Q: What does r2SCAN give for Bi2Os2O7 [Fd-3m]?
A: The computed band gap is 0.00 eV.